compound & symmetry & system & theory & result \\
\hline
tetragonal InRuHf₂ & P4/mmm & - & DFT (r2SCAN) & reflectance at a wavelength of 450 nm 54 %; reflectance at a wavelength of 550 nm 53 %; reflectance at a wavelength of 633 nm 56 %; reflectance at a wavelength of 650 nm 57 % \\
tetragonal Ba₄Te₃Br & I4/mmm & neutral point defect V_{Br} & r²SCAN+rVV10 & net moment change per monovacancy (ΔM_vac) 0.00 μ_B \\